{"compound": "La-Ni-Ga compound LaNiGa₃", "space_group": "I4mm, no. 107", "method": "mBEEF", "unit cell volume (10 atoms) [Å³]": 184.6, "volume per atom [Å³]": 18.46}
{"compound": "SnGe2SiO8", "space_group": "P3m1", "method": "MACE-MPA-0+D3(BJ) (machine-learned potential)", "unit cell volume [Å³]": 263.9, "number of formula units Z": 1, "volume per atom [Å³]": 22.00}
{"compound": "Zr-Au-Cu-Ni compound ZrAuCu₂Ni₂", "space_group": "Imm2, no. 44", "method": "SevenNet-0 (machine-learned potential)", "unit cell volume (12 atoms) [Å³]": 165.4, "volume per atom [Å³]": 13.79}
{"compound": "Sr-La-Li-Mg compound Sr₂La₆Li₃Mg", "space_group": "I4mm, no. 107", "method": "PET-OMat-S (machine-learned potential)", "unit cell volume (24 atoms) [Å³]": 838.6}
{"compound": "Li-Pt-Al compound LiPt₂Al₄", "space_group": "R3̄m, no. 166", "method": "DFT-r2SCAN", "unit cell volume (hexagonal axes) [Å³]": 320.2, "number of formula units Z": 3}
{"compound": "barium copper ruthenium arsenide BaCuRuAs₂", "space_group": "I4̄m2, no. 119", "method": "DFT-PBE", "unit cell volume [Å³]": 217.4, "number of atoms in the cell": 10}
{"compound": "Sb₂Te₄Zn", "space_group": "P3̄m1, no. 164", "method": "HSEsol", "unit cell volume [Å³]": 433.2, "number of atoms in the cell": 14}
{"compound": "AsLiNa₂Se₄", "space_group": "I4̄, no. 82", "method": "r2SCAN+rVV10", "unit cell volume (Z = 2) [Å³]": 401.9}
{"compound": "As₄Ga₂PSb₃", "space_group": "Imm2, no. 44", "method": "r2SCAN+SOC", "unit cell volume [Å³]": 545.1, "number of formula units Z": 2}
{"compound": "Ge₇MnSeTe₇", "space_group": "Cm, no. 8", "method": "DFT-PBEsol", "unit cell volume (Z = 2) [Å³]": 800.5}
{"compound": "barium strontium hafnium oxide BaSrHf₂O₆", "space_group": "Imm2, no. 44", "method": "DFT-PBE", "unit cell volume [Å³]": 290.4, "number of atoms in the cell": 20, "volume per atom [Å³]": 14.52}
{"compound": "yttrium nickel silicide Y₂Ni₃Si₆", "space_group": "P3̄m1, no. 164", "method": "DFT-r2SCAN", "unit cell volume [Å³]": 170.1, "number of atoms in the cell": 11}